Formula; Space group; Case; Functional; Remark; Surface formation energy [J/m²]
V6PdGa; Pm-3; (211)-oriented surface; r2SCAN meta-GGA; -; 2.38
Co3Si; I4/mmm; (100)-oriented surface, 7.1 Å thick layer; r2SCAN meta-GGA; doubtful: it includes the strain energy of another functional's geometry; 2.17